Simulation summary

## Zr4GaN2 [Cmcm]
r2SCAN meta-GGA results
elastic tensor component C11: 282 GPa
elastic tensor component C12: 128 GPa
elastic tensor component C13: 117 GPa
elastic tensor component C22: 271 GPa
elastic tensor component C23: 124 GPa
elastic tensor component C33: 293 GPa

## Ba2NpSe4 [Pbam]
r2SCAN+rVV10 results
effective electron mass in the c direction: 3.4 m0
effective mass of electrons along the crystallographic b axis: 6.9 m0
conduction-band effective mass along a: 12 m0

## Ba2MgB6O12(01-15) slab [R-3], terminated by 2 O, with O beneath, from the bulk band edges
HSE06 hybrid DFT results
surface EA: 0.49 eV

## Pt4Cu3Ge [I4/mmm]
r2SCAN meta-GGA results
interband part of Im ε(ω) at a photon energy of 3 eV: 13
interband part of Im ε(ω) at a photon energy of 5 eV: 6.4

## Li(NH3)Cl [Cmc21]
r2SCAN+rVV10 results
energy above the convex hull: 0.0 meV/atom
cohesion energy: 3.43 eV per atom
ρ_calc: 1.44 g/cm3

## CdZnGe2P4 [I-4], n-type carriers
r2SCAN with spin–orbit coupling results
S at carrier concentration 1e+18 cm⁻³ and T = 900 K: -612 uV/K
S at carrier concentration 1e+19 cm⁻³ and T = 900 K: -417 uV/K
S at carrier concentration 1e+20 cm⁻³ and T = 900 K: -243 uV/K
S at carrier concentration 1e+21 cm⁻³ and T = 900 K: -129 uV/K

## AgAuTeSe3 [P21/m], sulfur substitutional on selenium (S_Se), Wyckoff site 2e at 0.4, 0.25, 0.35, growth conditions giving the lowest defect formation energy
r2SCAN+rVV10 with HSE06 band edges results
energy of defect formation with the Fermi level at the gap centre: 0.14 eV

## F-43m ZnSe(110) on I41/amd ScVO4(101)
r2SCAN+rVV10 results
W_sep: 0.413 J/m²
shortest distance across the interface: 2.06 Å
interface dipole (ID): 1.25 eV